Calculated properties

Q: What does SevenNet-l3i5 (machine-learned potential) give for D022 TaNi3 [I4/mmm]?
A: The unit cell volume is 98.81 Å³ and the number of formula units Z is 2.

Task: estimate the DFT (r2SCAN) result for Ti6MnGe [P-4].
Answer: unit cell volume (Z = 4) 529.0 Å³ and volume per atom 16.53 Å³

Task: estimate the PET-OMat-S+D3(BJ) (machine-learned potential) result for alpha-TeVO4.
Answer: unit cell volume (24 atoms) 305.4 Å³ and volume per atom 12.72 Å³

Q: What does EAM (force field) give for Cu3AuAg [C2/c]?
A: The unit cell volume is 284.9 Å³ and the number of formula units Z is 4.

Task: estimate the MACE-MPA-0 (machine-learned potential) result for Ba2ZnTeO6 [Fm-3m].
Answer: unit cell volume (40 atoms) 569.7 Å³ and volume per atom 14.24 Å³

Task: estimate the r²SCAN+rVV10 result for HfBeAs2 [P3m1].
Answer: unit cell volume 74.84 Å³, number of formula units Z 1 and volume per atom 18.71 Å³

Q: What does hybrid DFT (HSE06) give for LiCa2RuO6 [I4/m] (remark: doubtful: the cells may differ in a second way, such as a distortion that only some of them made, so their differences needn't come from the stated change)?
A: The unit cell volume is 220.1 Å³, the number of atoms in the cell is 20 and the volume per atom is 11.01 Å³.

Task: estimate the r²SCAN+rVV10 result for KScS2 [R-3m].
Answer: unit cell volume (hexagonal axes, 12 atoms) 271.9 Å³ and volume per atom 22.66 Å³

Task: estimate the DFT (r2SCAN) result for Sc4SnN3 [P3m1].
Answer: unit cell volume 112.7 Å³ and number of formula units Z 1

Q: What does r²SCAN+U+rVV10 give for KLiFeBr5 [C2/c]?
A: The unit cell volume is 974.4 Å³, the number of atoms in the cell is 32 and the volume per atom is 30.45 Å³.

Task: estimate the DFT (PBEsol) result for PdAu2In [P4/mmm].
Answer: unit cell volume 68.13 Å³, number of formula units Z 1 and volume per atom 17.03 Å³

Task: estimate the HSE12 result for Y2Rh3Ge [R-3m].
Answer: unit cell volume (hexagonal axes) 314.7 Å³ and number of atoms in the cell 18